First-principles data

TiRhAg₂ (space group I4/mmm, tetragonal) / MACE-MPA-0 (machine-learned potential) / unit cell volume (Z = 2): 127.9 Å³